Formula  Symmetry  Method  Result
Ag₂ScInTe₄  I4̄  r2SCANh  calculated minimum direct energy gap 2.13 eV; density ρ 5.40 g/cm^3; energy relative to competing phases 79 meV/atom
Y₄AgZnAl₂  R3̄m  r2SCAN meta-GGA  atomic volume 24 Å^3/atom